DFT results

Q: What does EAM (force field) give for TaCu in No. 129 (remark: doubtful: it relaxed to a cell whose proportions differ from the given one's by over 8%; without LO-TO splitting)?
A: The highest zone-center phonon frequency is 203 cm⁻¹.

Q: What does r²SCAN give for Ni₂NbSn in No. 225?
A: The density is 9.40 g/cm³, the energy above competing phases is 87 meV/atom, the cohesive energy is 4.95 eV/atom and the states at Fermi level is 0.51 per eV per atom.
Experimentally, it has a density of 9.34 g/cm³ (AlCu2Mn type, powder, X-ray density).